| formula | symmetry | method | result |
|---|---|---|---|
| Mn<sub>4</sub>C | Pm-3m | DFT (r2SCAN) | cell volume V 61.23 Å³; number of formula units Z 1; volume per atom 12.25 Å³ |
| CaAuLi | Cm | hybrid DFT (HSE06) | cell volume V (Z = 4) 269.9 Å³; volume per atom 22.49 Å³ |